Computed values

r2SCAN+rVV10 predicts that CsRb2TlBi2 [Ibam] has an average Bader charge of Cs of 0.65 e, an average Bader charge of Rb of 0.73 e, an average Bader charge of Tl of -0.02 e and an average Bader charge of Bi of -1.05 e.
r²SCAN gives La3MnPd12 [P4/mmm] an average Bader charge of La of 1.47 e, an average Bader charge of Mn of 0.95 e and an average Bader charge of Pd of -0.45 e.
r²SCAN predicts that Ag1 Au1 Zr1 [Imm2, No. 44] has an average Bader charge of Zr of 1.56 e, an average Bader charge of Ag of -0.48 e and an average Bader charge of Au of -1.08 e.
r²SCAN gives Co1 Na4 O8 Tl3 [R-3m, No. 166] an average Bader charge of Na of 0.87 e, an average Bader charge of Tl of 1.47 e, an average Bader charge of Co of 1.48 e and an average Bader charge of O of -1.17 e.
r²SCAN gives Ir1 Ru2 V5 [I4/mmm, No. 139] an average Bader charge of V of 0.89 e, an average Bader charge of Ru of -1.17 e and an average Bader charge of Ir of -2.11 e.
r²SCAN gives Ir5 Rh4 [I4/mmm, No. 139] an average Bader charge of Rh of 0.07 e and an average Bader charge of Ir of -0.06 e.
r2SCAN+rVV10 predicts that Rb2KTlI4 [P2/m] has an average Bader charge of Rb of 0.82 e, an average Bader charge of K of 0.83 e, an average Bader charge of Tl of 0.60 e and an average Bader charge of I of -0.77 e.
r²SCAN gives Pt2 Sb1 Sn1 [Pmma, No. 51] an average Bader charge of Pt of -0.81 e, an average Bader charge of Sn of 0.91 e and an average Bader charge of Sb of 0.71 e.
r²SCAN predicts that Cu1 Ni12 Sb3 [P4/mmm, No. 123] has an average Bader charge of Ni of -0.09 e, an average Bader charge of Cu of 0.03 e and an average Bader charge of Sb of 0.34 e.
r²SCAN gives Ni5Ga2Al [I4/mmm] an average Bader charge of Ni of -0.51 e, an average Bader charge of Ga of 0.32 e and an average Bader charge of Al of 1.91 e.
r²SCAN gives VFe2Ni9 [P4/mmm] an average Bader charge of V of 1.16 e, an average Bader charge of Fe of 0.54 e and an average Bader charge of Ni of -0.25 e.
r2SCAN+rVV10 gives Cs1 I4 In1 Zn1 [P21/m, No. 11] an average Bader charge of Cs of 0.84 e, an average Bader charge of Zn of 0.79 e, an average Bader charge of In of 0.67 e and an average Bader charge of I of -0.58 e.